Simulation summary

Crystal; Space group; Theory; Result
Ni9InAl2; P4/mmm, no. 123; r2SCAN; "Ni 3d projected DOS at the Fermi level (states/eV per Ni atom) 0.62; In 5s projected DOS at the Fermi level (states/eV per In atom) 0.11; In 5p projected DOS at the Fermi level (states/eV per In atom) 0.13; Al 3p projected DOS at the Fermi level (states/eV per Al atom) 0.13"
YRhGa4; Pmma, no. 51; r2SCAN; "Y 4d projected DOS at the Fermi level (states/eV per Y atom) 0.64; Rh 4d projected DOS at the Fermi level (states/eV per Rh atom) 0.30; Ga 4s projected DOS at the Fermi level (states/eV per Ga atom) 0.060; Ga 4p projected DOS at the Fermi level (states/eV per Ga atom) 0.17"